Simulation summary

| compound | symmetry | case | theory | mh* in the lightest direction (HSE06) [m_e] | HSE06-calculated hole mass mh along the highest-mass direction [m_e] | assured hole DOS mass mdh calculated with the HSE06 hybrid functional [m_e] | valence band complexity factor Nv*K* from HSE06 | assured Nv*K* for holes (HSE06) | minimum vertical separation between the two highest valence bands near the VBM (HSE06) [eV] |
|---|---|---|---|---|---|---|---|---|---|
| Cu2CdSnTe2S2 | C2 | carriers: holes | HSE06 | 0.65 | 0.85 | 0.80 | 1.2 | 1.2 | 0.02 |